Simulation summary

At the r2SCAN level, Ta8NbW2 (space group C2/m) shows an Im ε_inter at ħω = 0.5 eV of 115, an Im ε_inter at ħω = 0.75 eV of 48, an Im ε_inter at ħω = 1 eV of 22, an Im ε_inter at ħω = 1.25 eV of 13, an Im ε_inter at ħω = 1.5 eV of 12 and an Im ε_inter at ħω = 2 eV of 14.
According to anisotropic Eliashberg theory in r2SCAN, PmCu3 (space group P63/mmc) has a superconducting transition temperature from anisotropic Eliashberg theory with the r2SCAN functional of 1.8 K.